Calculated properties

formula	symmetry	theory	result
triclinic RbGeNbS$_5$	P$\bar{1}$, no. 2	r2SCAN+rVV10 shifted to the HSE06 gap	refractive index in the long-wavelength limit 2.70; high-frequency dielectric constant 7.32; 589 nm refractive index 2.85; optical anisotropy Δn in the long-wavelength limit 0.729; optical anisotropy Δn (589 nm) 0.584; optical absorption edge at 1 μm⁻¹ (direct transitions only) 1.54 eV
orthorhombic Bi$_2$LaIO$_8$	Cmmm, no. 65	r2SCAN shifted to the HSE06 gap	refractive index in the long-wavelength limit 2.19; high-frequency dielectric constant 4.81; 589 nm refractive index 2.32; optical anisotropy Δn in the long-wavelength limit 0.120; optical anisotropy Δn (589 nm) 0.168; optical absorption edge at 1 μm⁻¹ (direct transitions only) 2.64 eV
LiBaH3	Pm-3m	r2SCAN shifted to the HSE06 gap	refractive index in the long-wavelength limit 2.05; high-frequency dielectric constant 4.21; 589 nm refractive index 2.14; Abbe value 17; optical absorption edge at 1 μm⁻¹ (direct transitions only) 3.67 eV; computed blueshift of the absorption onset from the bandgap 0.41 eV
monoclinic Bi$_2$Sr$_2$O$_2$Te$_3$	C2/m, no. 12	r2SCAN shifted to the HSE06 gap + spin-orbit coupling	refractive index in the long-wavelength limit 3.80; high-frequency dielectric constant 14.5; 589 nm refractive index 4.17; optical anisotropy Δn in the long-wavelength limit 1.791; optical anisotropy Δn (589 nm) 2.311; optical absorption edge at 1 μm⁻¹ (direct transitions only) 0.89 eV
rhombohedral Sn$_5$P$_6$O$_{24}$	R$\bar{3}$, no. 148	r2SCAN shifted to the HSE06 gap	refractive index in the long-wavelength limit 1.69; high-frequency dielectric constant 2.86; 589 nm refractive index 1.71; optical anisotropy Δn in the long-wavelength limit 0.022; optical anisotropy Δn (589 nm) 0.022; Abbe value 47
CaCo2(P2O7)2	P1	r2SCAN+U shifted to the HSE06 gap	refractive index in the long-wavelength limit 1.86; high-frequency dielectric constant 3.46; 589 nm refractive index 2.02; optical anisotropy Δn in the long-wavelength limit 0.205; optical anisotropy Δn (589 nm) 0.367; optical absorption edge at 1 μm⁻¹ (direct transitions only) 2.51 eV
olivine-type Mg$_2$SiS$_4$	Pnma, no. 62	r2SCAN shifted to the HSE06 gap	refractive index in the long-wavelength limit 2.18; high-frequency dielectric constant 4.74; 589 nm refractive index 2.25; optical anisotropy Δn in the long-wavelength limit 0.063; optical anisotropy Δn (589 nm) 0.070; Abbe value 25
trigonal Bi$_4$GeSe$_7$	P$\bar{3}$m1, no. 164	r2SCAN+rVV10 shifted to the HSE06 gap	refractive index in the long-wavelength limit 4.27; high-frequency dielectric constant 18.3; 589 nm refractive index 5.88; optical anisotropy Δn in the long-wavelength limit 0.199; optical anisotropy Δn (589 nm) 1.087; optical absorption edge at 1 μm⁻¹ (direct transitions only) 1.28 eV
tetragonal SnNa$_4$Se$_4$	P$\bar{4}$2$_1$c, no. 114	r2SCAN+rVV10 shifted to the HSE06 gap	refractive index in the long-wavelength limit 2.18; high-frequency dielectric constant 4.76; 589 nm refractive index 2.34; optical anisotropy Δn in the long-wavelength limit 0.003; optical anisotropy Δn (589 nm) 0.017; optical absorption edge at 1 μm⁻¹ (direct transitions only) 2.67 eV
perovskite RhBiO$_3$	-	r2SCAN shifted to the HSE06 gap	refractive index in the long-wavelength limit 3.05; high-frequency dielectric constant 9.32; 589 nm refractive index 3.88; optical anisotropy Δn in the long-wavelength limit 0.184; optical anisotropy Δn (589 nm) 0.593; optical absorption edge at 1 μm⁻¹ (direct transitions only) 1.98 eV
monoclinic HgCsF$_4$	C2/c, no. 15	r2SCAN shifted to the HSE06 gap	refractive index in the long-wavelength limit 1.70; high-frequency dielectric constant 2.89; 589 nm refractive index 1.89; optical anisotropy Δn in the long-wavelength limit 0.313; optical anisotropy Δn (589 nm) 0.598; optical absorption edge at 1 μm⁻¹ (direct transitions only) 2.36 eV
tetragonal GdKTe$_4$	P4/nbm, no. 125	r2SCAN+rVV10 shifted to the HSE06 gap	refractive index in the long-wavelength limit 3.10; high-frequency dielectric constant 9.64; 589 nm refractive index 4.03; optical anisotropy Δn in the long-wavelength limit 0.954; optical anisotropy Δn (589 nm) 2.091; optical absorption edge at 1 μm⁻¹ (direct transitions only) 1.70 eV
monoclinic ordered Sr$_{0.5}$Ca$_{0.5}$CO$_3$	C2/c, no. 15	r2SCAN shifted to the HSE06 gap	refractive index in the long-wavelength limit 1.63; high-frequency dielectric constant 2.66; 589 nm refractive index 1.65; optical anisotropy Δn in the long-wavelength limit 0.163; optical anisotropy Δn (589 nm) 0.170; Abbe value 67
Cs2CO3	P21/c	r2SCAN shifted to the HSE06 gap	refractive index in the long-wavelength limit 1.61; high-frequency dielectric constant 2.59; 589 nm refractive index 1.62; optical anisotropy Δn in the long-wavelength limit 0.058; optical anisotropy Δn (589 nm) 0.062; Abbe value 59
monoclinic La$_5$O$_{10}$Se$_2$Cl$_3$	C2/m, no. 12	r2SCAN shifted to the HSE06 gap	refractive index in the long-wavelength limit 1.89; high-frequency dielectric constant 3.58; 589 nm refractive index 1.93; optical anisotropy Δn in the long-wavelength limit 0.095; optical anisotropy Δn (589 nm) 0.101; Abbe value 40
orthorhombic Ca$_4$SbNTe	Cmcm, no. 63	r2SCAN+rVV10 shifted to the HSE06 gap	refractive index in the long-wavelength limit 2.65; high-frequency dielectric constant 7.02; 589 nm refractive index 3.01; optical anisotropy Δn in the long-wavelength limit 0.063; optical anisotropy Δn (589 nm) 0.109; optical absorption edge at 1 μm⁻¹ (direct transitions only) 1.77 eV
tetragonal TcNaK$_2$O$_4$	I$\bar{4}$, no. 82	r2SCAN shifted to the HSE06 gap	refractive index in the long-wavelength limit 1.88; high-frequency dielectric constant 3.53; 589 nm refractive index 2.02; optical anisotropy Δn in the long-wavelength limit 0.139; optical anisotropy Δn (589 nm) 0.104; optical absorption edge at 1 μm⁻¹ (direct transitions only) 2.22 eV
monoclinic Ta$_2$BaS$_6$	C2/m, no. 12	r2SCAN+rVV10 shifted to the HSE06 gap	refractive index in the long-wavelength limit 2.71; high-frequency dielectric constant 7.34; 589 nm refractive index 3.27; optical anisotropy Δn in the long-wavelength limit 0.179; optical anisotropy Δn (589 nm) 0.515; optical absorption edge at 1 μm⁻¹ (direct transitions only) 2.11 eV
monoclinic ordered Ge$_{0.5}$Si$_{0.5}$	P2$_1$, no. 4	r2SCAN shifted to the HSE06 gap	refractive index in the long-wavelength limit 3.53; high-frequency dielectric constant 12.4; 589 nm refractive index 4.19; optical anisotropy Δn in the long-wavelength limit 0.012; optical anisotropy Δn (589 nm) 0.029; optical absorption edge at 1 μm⁻¹ (direct transitions only) 2.32 eV
cubic SnU$_3$Rb$_4$O$_{12}$	Im$\bar{3}$m, no. 229	r2SCAN shifted to the HSE06 gap	refractive index in the long-wavelength limit 2.16; high-frequency dielectric constant 4.65; 589 nm refractive index 2.26; optical absorption edge at 1 μm⁻¹ (direct transitions only) 3.14 eV; computed blueshift of the absorption onset from the bandgap 0.64 eV; optical absorption edge at 10 μm⁻¹ (direct transitions only) 3.20 eV
trigonal V$_2$Al$_4$O$_9$	P$\bar{3}$c1, no. 165	r2SCAN+U shifted to the HSE06 gap	refractive index in the long-wavelength limit 1.88; high-frequency dielectric constant 3.53; 589 nm refractive index 1.91; optical anisotropy Δn in the long-wavelength limit 0.034; optical anisotropy Δn (589 nm) 0.039; optical absorption edge at 1 μm⁻¹ (direct transitions only) 2.89 eV
orthorhombic AlHgLi$_2$F$_8$	Cmmm, no. 65	r2SCAN shifted to the HSE06 gap	refractive index in the long-wavelength limit 2.07; high-frequency dielectric constant 4.30; optical anisotropy Δn in the long-wavelength limit 1.058; optical anisotropy Δn (589 nm) 0.783; optical absorption edge at 1 μm⁻¹ (direct transitions only) 1.91 eV; computed blueshift of the absorption onset from the bandgap 0.04 eV
LiHgZn2F8	Cmmm	r2SCAN shifted to the HSE06 gap	refractive index in the long-wavelength limit 2.01; high-frequency dielectric constant 4.05; optical anisotropy Δn in the long-wavelength limit 0.793; optical anisotropy Δn (589 nm) 2.282; optical absorption edge at 1 μm⁻¹ (direct transitions only) 1.46 eV
trigonal Tb$_2$GeBr$_2$	P$\bar{3}$m1, no. 164	r2SCAN+rVV10 shifted to the HSE06 gap	refractive index in the long-wavelength limit 3.48; high-frequency dielectric constant 12.1; 589 nm refractive index 2.32; optical anisotropy Δn in the long-wavelength limit 1.108; optical anisotropy Δn (589 nm) 1.068; optical absorption edge at 1 μm⁻¹ (direct transitions only) 0.84 eV